DFT results

Task: estimate the r2SCAN+rVV10 with HSE06 band edges result for substitutional F on the S site (F_S) in rhombohedral PtS₂ in R-3m (in the growth environment that most promotes this defect).
Answer: defect formation enthalpy with the Fermi energy at midgap 1.19 eV

Q: What does r2SCAN+rVV10 give for the NaYS₂ (0001)/PbSe (111) interface?
A: The interfacial work of separation is 0.864 J/m^2, the closest atomic contact across the interface is 2.77 Å and the interface dipole is -2.27 eV.

Q: What does DFT (PBEsol) give for monoclinic Au₂Ag₃Pd₅Sn₂ in Cm?
A: The formation energy is -0.2 eV/atom.

Q: What does r2SCAN+rVV10 give for Pn-3m SiC2N4(100) on P21/c TaON(11-1)?
A: The closest atomic contact across the interface is 1.63 Å.

Q: What does r2SCAN+rVV10 give for NaBa2CeSe4 in P2/m?
A: The site-projected magnetic moment of Ce is 1.02 μB.

Task: estimate the r2SCAN+rVV10 result for substitutional Ti on the Nb site (Ti_Nb) (site 2 of 2) in hexagonal NbSe₂ in P6₃/mmc (25% Ti substitution).
Answer: N(E) within ~0.4 eV of EF 0.584 states/eV per atom

Q: What does r2SCAN with HSE06 band edges give for substitutional K on the Ba site (K_Ba) in trigonal BaSb₂O₆ in P-31m (remark: further charges may be stable)?
A: The (0/1-) charge transition level above the VBM is 1.27 eV and the (0/1-) charge transition level below the CBM is 3.56 eV.

Task: estimate the SevenNet-0 (machine-learned potential) result for a nanosheet of orthorhombic Mg₃Sn₅O₈ in Cmm2 (layer number N = 1) (remark: doubtful: it includes the strain energy of another functional's geometry).
Answer: formation energy -1.7 eV/atom